FeTa5 (P4/mmm) by HSE06 -> volume of the conventional unit cell 102.8 Å³, number of atoms in the cell 6, volume per atom 17.14 Å³
wurtzite-stannite CdCu2SiSe4 by r²SCAN -> conventional cell volume 358.6 Å³, number of atoms in the cell 16
Al5P3As2 (R3m) by PET-OMat-S (machine-learned potential) -> cell volume (hexagonal axes, 30 atoms) 656.9 Å³
In2PdAg5Au2 (Pm) by PBE -> cell volume V (Z = 1) 188.3 Å³, volume per atom 18.83 Å³
ZrSi26C27 (F-43m) by r²SCANh -> cell volume 2266 Å³, number of formula units Z 4, volume per atom 10.49 Å³
BaGa12O19 (barium hexagallate) (P63mc) by r²SCAN -> cell volume V 672.0 Å³, number of formula units Z 2, volume per atom 10.50 Å³
MoNb5HfN7 (I4mm) by MACE-MPA-0 (machine-learned potential) -> unit cell volume (Z = 2) 310.9 Å³, volume per atom 11.10 Å³
wurtzite InP (P63mc) by PBE -> cell volume V (Z = 2) 105.8 Å³, volume per atom 26.44 Å³